Simulation summary

According to r2SCAN, V7Ge4 [P63/mmc] has a unit cell volume (22 atoms) of 311.7 Å³.
According to r2SCAN, Na2SrPb [P6_3/mmc] has a unit cell volume (Z = 2) of 285.3 Å³.
At the SCAN+rVV10 level, beta-silver selenide shows a unit cell volume (12 atoms) of 234.1 Å³ and a volume per atom of 19.51 Å³.
At the PBEsol level, BaAuAs [P6_3/mmc] shows a unit cell volume of 159.1 Å³ and a number of formula units Z of 2.
According to PET-OMAD-S (machine-learned potential), InGa3Al3Sb7 [R3m] has a unit cell volume (hexagonal axes, Z = 3) of 1244 Å³.
At the Stillinger-Weber (force field) level, CdHg7S5Se3 [P3m1] shows a unit cell volume of 418.6 Å³ and a number of formula units Z of 1.
According to r2SCAN+U+rVV10, Li7V2O2Br9 [Immm] has a unit cell volume of 772.0 Å³ and a number of formula units Z of 2.
At the SevenNet-l3i5 (machine-learned potential) level, Tl3BiSe3 [R3m] shows a unit cell volume (hexagonal axes) of 691.4 Å³ and a number of atoms in the cell of 21.
At the optB88-vdW level, Zr2Sn [P63/mmc] shows a unit cell volume (6 atoms) of 132.7 Å³ and a volume per atom of 22.11 Å³.
At the r2SCAN level, chalcopyrite ZnSnP2 [I-42d] shows a unit cell volume of 361.6 Å³ and a number of atoms in the cell of 16.
According to r2SCAN, La2CuGaO6 [R-3] has a unit cell volume (hexagonal axes, Z = 3) of 351.6 Å³ and a volume per atom of 11.72 Å³.
At the MACE-MPA-0 (machine-learned potential) level, magnesium metasilicate post-perovskite shows a unit cell volume (Z = 4) of 168.7 Å³.
According to PBEsol, WMoRuCo [Pmm2] has a unit cell volume of 54.46 Å³ and a number of formula units Z of 1.
According to MACE-MPA-0 (machine-learned potential), Pb2SSe [C2/m] has a unit cell volume of 459.9 Å³ and a number of formula units Z of 4.
According to PBE+D3, SiCO4 [C222_1] has a unit cell volume (Z = 4) of 237.3 Å³.
At the r2SCAN level, KV2S2O [P4/mmm] shows a unit cell volume of 108.7 Å³ and a number of atoms in the cell of 6.